DFT results

DFT-PBEsol run on Cu₂Nb in Immm, no. 71, at the lattice parameters of NbPd₂ finished: lowest optical phonon at the zone centre (negative if imaginary) = 116.1 cm⁻¹, electron-phonon coupling constant λ = 0.766, electrons' mean free path at 300 K = 3.249 nm